Simulation summary

| formula | symmetry | case | method | remark | result |
|---|---|---|---|---|---|
| MgLiAs | F-43m | at 10 GPa | MS2 | - | mean electron mass 0.29 m_e |
| beta-AlLi | Fd-3m | +1% biaxial strain in the (001) plane | r²SCAN | - | resistivity times mean free path, ρλ (along c) 58.77 10⁻¹⁶ Ω m²; energy relative to the unstrained cell 0.721 meV/atom; mean in-plane stress, positive in tension 0.716 GPa |
| Co9U5B4 | P6/mmm | - | r²SCAN | the magnetic order is undecided | net moment 0.00 μB/atom |
| BeSrAs2 | Imm2 | - | r²SCAN | - | density 4.86 g/cm³; energy above competing phases -7 meV/atom; cohesive energy 3.64 eV/atom |
| SnNi2Te2 | P6_3/mmc | - | r²SCAN | - | energy of formation -0.26 eV/atom |
| CuMo3 | Pm-3m | - | LDA | - | energy of formation 0.18 eV/atom |
| RuMnH2 | R-3m | - | r²SCAN | - | density 8.01 g/cm³; cohesive energy 3.59 eV/atom; states at Fermi level 0.356 per eV per atom |
| BaTeO3 | R3m | - | r²SCAN | - | mean mass of the heavier carrier 1.21 mₑ; ratio of the heavier carrier's mean mass to the lighter one's 1.89 |
| LiGeSbTe | Pmn2_1 | - | HSE06 | - | theoretical least direct gap 0.77 eV; density 4.64 g/cm³ |
| TaTiCN | P3m1 | - | PET-OMat-S (machine-learned potential) | - | elastic constant C44 59.39 GPa; Poisson's ratio (Hill average) 0.320; longitudinal speed of sound in a polycrystal 6.381 km/s; transverse speed of sound in a polycrystal 3.286 km/s; elastic Debye temperature 500.2 K |
| In2CdNi3 | P6/mmm | - | r2SCAN+rVV10 | - | density 8.55 g/cm³; energy above competing phases 53 meV/atom; cohesive energy 3.66 eV/atom; states at Fermi level 0.48 per eV per atom |
| L12 Au3Ni | - | +3% uniaxial strain along [110], other dimensions held | PBE | - | theoretical band gap 0.00 eV |